Calculated properties

C18H18CuN8O16 (space group P-1, no. 2) by HSE06 → calculated least direct gap 2.99 eV
BaScBi (space group I4/mmm) by r2SCAN+rVV10 → states at the Fermi level per eV per atom of its element (Ba 5d) 0.82, states at the Fermi level per eV per atom of its element (Sc 3d) 0.87, states at the Fermi level per eV per atom of its element (Bi 6s) 0.009, states at the Fermi level per eV per atom of its element (Bi 6p) 0.056